DFT results

tetragonal HgCdTe2(100) [zincblende (110)]/orthorhombic Ba2ZnAs2(010) interface
functional: r2SCAN+rVV10
work of separation: 0.48 J/m²
shortest distance across: 2.76 Å
interface dipole: 1.74 eV

Cs4TlCl5 [I4], +1.2% uniaxial strain along [100]
functional: r2SCAN
lattice constant c: 6.950 Å
density: 3.675 g/cm³
mean distance to the nearest neighbour: 3.296 Å
shortest distance from Tl to its first shell of neighbours: 2.985 Å
longest distance from Tl to its first shell of neighbours: 3.309 Å
mean transverse strain: -0.338 %

Fr3KPo2 [P-4m2]
functional: r2SCAN+rVV10
field gradient Vzz (K): 0.27 ×10²¹ V/m²
field gradient's asymmetry (K): 0.00
quadrupole coupling size (K): 0.393 MHz
highest NQR line (K): 0.196 MHz
field gradient Vzz (Po): 12.3 ×10²¹ V/m²
field gradient's asymmetry (Po): 0.98

HfS2 on ZrS2
functional: HSE06 with r2SCAN's spin-orbit shift
theoretical lower sheet's gap: 1.981 eV
theoretical upper sheet's gap: 2.007 eV

silver oxide Ag2O3 [Fdd2]
functional: r2SCAN
refractive indices for light polarised (along a): 3.682
refractive indices for light polarised (along b): 3.481
refractive indices for light polarised (along c): 2.903

manganese nickel bismuth arsenide MnNi7Bi2As2 [I4/mmm]
functional: r2SCAN
sizes of spin moments (with spin-orbit coupling, Mn): 3.64 μB
net spin moment (with spin-orbit coupling): 4.25 μB per formula unit

CaTcF6 [P312]
functional: r2SCAN
magnetic moment: 0.00 μB per atom

Y-Co-Cu compound Y3CoCu [C2/m]
functional: r2SCAN
elastic constant (C46): -8.6 GPa

calcium aluminum oxide Ca2Al3O6 [I-43m]
functional: HSE06
theoretical least direct gap: 2.00 eV
density: 2.35 g/cm³
energy above competing phases: 33 meV/atom

tungsten germanide W3Ge [Pm-3n]
functional: r2SCAN
nearest neighbours (W–W): 2.48 Å
nearest neighbours (W–Ge): 2.77 Å

Sr2Ca2Pd3 [C2/m]
functional: r2SCAN
mean Bader charge (Sr): 1.24 e
mean Bader charge (Ca): 1.26 e
mean Bader charge (Pd): -1.67 e

DyCl3 [Cmcm], (010) surface, ending in Cl over 2 Cl, from the bulk band edges
functional: r2SCAN+rVV10
remark: 4f levels left out
surface ionization energy: 7.85 eV